r2SCAN+rVV10 gives LiAgBr3 [Cc] a plasma energy of 1.65 eV, a root-mean-square Fermi velocity of 2.66 ×10⁵ m/s, a ρ·λ of 50.1 ×10⁻¹⁶ Ω m², an ω_p,min of 1.32 eV, a max. plasma freq. of 2.11 eV and a resistivity × MFP along the best axis of 32.6 ×10⁻¹⁶ Ω m².

r²SCAN predicts that Ba2GdO4 [No. 139] has a plasma energy of 2.20 eV, a root-mean-square Fermi velocity of 2.12 ×10⁵ m/s, a ρ·λ of 32.9 ×10⁻¹⁶ Ω m², an ω_p,min of 1.15 eV, a max. plasma freq. of 2.57 eV and a resistivity × MFP along the best axis of 30.1 ×10⁻¹⁶ Ω m².

r²SCAN gives Sc3P [No. 62] a plasma energy of 1.13 eV, a root-mean-square Fermi velocity of 1.47 ×10⁵ m/s, a ρ·λ of 60.3 ×10⁻¹⁶ Ω m², an ω_p,min of 0.97 eV, a max. plasma freq. of 1.33 eV and a resistivity × MFP along the best axis of 43.5 ×10⁻¹⁶ Ω m².

r²SCAN gives BaNiGe [No. 62] a plasma energy of 1.87 eV, a root-mean-square Fermi velocity of 2.22 ×10⁵ m/s, a ρ·λ of 34.8 ×10⁻¹⁶ Ω m², an ω_p,min of 1.33 eV, a max. plasma freq. of 2.36 eV and a resistivity × MFP along the best axis of 25.1 ×10⁻¹⁶ Ω m².

r2SCAN+rVV10 gives La4NiBi2 [No. 139] a plasma energy of 2.15 eV, a root-mean-square Fermi velocity of 2.60 ×10⁵ m/s, a ρ·λ of 30.3 ×10⁻¹⁶ Ω m², an ω_p,min of 2.01 eV, a max. plasma freq. of 2.22 eV and a resistivity × MFP along the best axis of 29.1 ×10⁻¹⁶ Ω m².

r²SCAN predicts that ScIrSi3 [No. 107] has a plasma energy of 4.01 eV, a root-mean-square Fermi velocity of 6.17 ×10⁵ m/s, a ρ·λ of 19.8 ×10⁻¹⁶ Ω m², an ω_p,min of 3.85 eV, a max. plasma freq. of 4.09 eV and a resistivity × MFP along the best axis of 18.7 ×10⁻¹⁶ Ω m².

r²SCAN predicts that CaIn3Sn [No. 63] has a plasma energy of 4.58 eV, a root-mean-square Fermi velocity of 7.64 ×10⁵ m/s, a ρ·λ of 19.6 ×10⁻¹⁶ Ω m², an ω_p,min of 3.17 eV, a max. plasma freq. of 5.30 eV and a resistivity × MFP along the best axis of 15.8 ×10⁻¹⁶ Ω m².

r²SCAN gives Ti3FeRh2Al3 [No. 189] a plasma energy of 2.36 eV, a root-mean-square Fermi velocity of 2.94 ×10⁵ m/s, a ρ·λ of 28.1 ×10⁻¹⁶ Ω m², an ω_p,min of 1.99 eV, a max. plasma freq. of 2.96 eV and a resistivity × MFP along the best axis of 17.7 ×10⁻¹⁶ Ω m².

r²SCAN gives Mg4Pd2Ga3 [No. 12] a plasma energy of 5.20 eV, a root-mean-square Fermi velocity of 8.34 ×10⁵ m/s, a ρ·λ of 16.1 ×10⁻¹⁶ Ω m², an ω_p,min of 4.37 eV, a max. plasma freq. of 5.79 eV and a resistivity × MFP along the best axis of 13.7 ×10⁻¹⁶ Ω m².

r²SCAN predicts that GaCr2Se4 [Fd-3m] has a plasma energy of 2.31 eV, a root-mean-square Fermi velocity of 3.99 ×10⁵ m/s, a ρ·λ of 39.3 ×10⁻¹⁶ Ω m² and a transport spin polarization P_t of 28 %.

r²SCAN predicts that Ca6Pd5Ag [No. 65] has a plasma energy of 4.39 eV, a root-mean-square Fermi velocity of 7.61 ×10⁵ m/s, a ρ·λ of 21.0 ×10⁻¹⁶ Ω m², an ω_p,min of 4.32 eV, a max. plasma freq. of 4.48 eV and a resistivity × MFP along the best axis of 20.3 ×10⁻¹⁶ Ω m².

r²SCAN predicts that Nb3RhC [No. 63] has a plasma energy of 3.53 eV, a root-mean-square Fermi velocity of 3.07 ×10⁵ m/s, a ρ·λ of 13.2 ×10⁻¹⁶ Ω m², an ω_p,min of 3.29 eV, a max. plasma freq. of 3.69 eV and a resistivity × MFP along the best axis of 12.3 ×10⁻¹⁶ Ω m².

r²SCAN predicts that CrRhIr3 [Cm] has a plasma energy of 4.53 eV, a root-mean-square Fermi velocity of 3.59 ×10⁵ m/s, a ρ·λ of 9.64 ×10⁻¹⁶ Ω m², an ω_p,min of 3.93 eV, a max. plasma freq. of 5.22 eV and a resistivity × MFP along the best axis of 7.82 ×10⁻¹⁶ Ω m².

r²SCAN gives BiMg2O4 [C2/m] a plasma energy of 1.75 eV, a root-mean-square Fermi velocity of 3.09 ×10⁵ m/s, a ρ·λ of 50.3 ×10⁻¹⁶ Ω m², an ω_p,min of 0.42 eV, a max. plasma freq. of 2.84 eV and a resistivity × MFP along the best axis of 19.1 ×10⁻¹⁶ Ω m².

r²SCAN gives Y9Pt13 [No. 12] a plasma energy of 2.96 eV, a root-mean-square Fermi velocity of 4.48 ×10⁵ m/s, a ρ·λ of 26.8 ×10⁻¹⁶ Ω m², an ω_p,min of 2.67 eV, a max. plasma freq. of 3.32 eV and a resistivity × MFP along the best axis of 22.3 ×10⁻¹⁶ Ω m².

r²SCAN gives SrPd4Zn2Al [No. 166] a plasma energy of 5.47 eV, a root-mean-square Fermi velocity of 6.57 ×10⁵ m/s, a ρ·λ of 12.1 ×10⁻¹⁶ Ω m², an ω_p,min of 3.96 eV, a max. plasma freq. of 6.09 eV and a resistivity × MFP along the best axis of 9.50 ×10⁻¹⁶ Ω m².

r²SCAN predicts that Y3PdGa3Si2 [No. 189] has a plasma energy of 3.39 eV, a root-mean-square Fermi velocity of 4.85 ×10⁵ m/s, a ρ·λ of 22.2 ×10⁻¹⁶ Ω m², an ω_p,min of 3.05 eV, a max. plasma freq. of 3.55 eV and a resistivity × MFP along the best axis of 21.0 ×10⁻¹⁶ Ω m².

r²SCAN predicts that Mg6Pt2Au [P-3m1] has a plasma energy of 5.82 eV, a root-mean-square Fermi velocity of 8.51 ×10⁵ m/s, a ρ·λ of 13.1 ×10⁻¹⁶ Ω m², an ω_p,min of 4.47 eV, a max. plasma freq. of 6.39 eV and a resistivity × MFP along the best axis of 11.3 ×10⁻¹⁶ Ω m².

r²SCAN gives V6InSb [No. 200] a plasma energy of 0.58 eV, a root-mean-square Fermi velocity of 1.23 ×10⁵ m/s and a ρ·λ of 195 ×10⁻¹⁶ Ω m².

r²SCAN predicts that MnRh3S4 [P-43m] has a plasma energy of 1.96 eV, a root-mean-square Fermi velocity of 1.90 ×10⁵ m/s and a ρ·λ of 26.4 ×10⁻¹⁶ Ω m².

r²SCAN predicts that Sc5RhPd2 [Pbam] has a plasma energy of 2.15 eV, a root-mean-square Fermi velocity of 2.35 ×10⁵ m/s, a ρ·λ of 27.2 ×10⁻¹⁶ Ω m², an ω_p,min of 1.76 eV, a max. plasma freq. of 2.68 eV and a resistivity × MFP along the best axis of 19.7 ×10⁻¹⁶ Ω m².

r²SCAN predicts that Sr2AlGe [Amm2] has a plasma energy of 2.15 eV, a root-mean-square Fermi velocity of 3.93 ×10⁵ m/s, a ρ·λ of 43.0 ×10⁻¹⁶ Ω m², an ω_p,min of 0.88 eV, a max. plasma freq. of 3.25 eV and a resistivity × MFP along the best axis of 19.1 ×10⁻¹⁶ Ω m².

r²SCAN predicts that Sr4Ag3Al [No. 25] has a plasma energy of 3.14 eV, a root-mean-square Fermi velocity of 3.89 ×10⁵ m/s, a ρ·λ of 21.9 ×10⁻¹⁶ Ω m², an ω_p,min of 2.38 eV, a max. plasma freq. of 3.72 eV and a resistivity × MFP along the best axis of 16.5 ×10⁻¹⁶ Ω m².

r²SCAN predicts that ordered ScGa0.5Al0.5 [No. 123] has a plasma energy of 3.67 eV, a root-mean-square Fermi velocity of 4.95 ×10⁵ m/s, a ρ·λ of 19.6 ×10⁻¹⁶ Ω m², an ω_p,min of 3.65 eV, a max. plasma freq. of 3.71 eV and a resistivity × MFP along the best axis of 19.2 ×10⁻¹⁶ Ω m².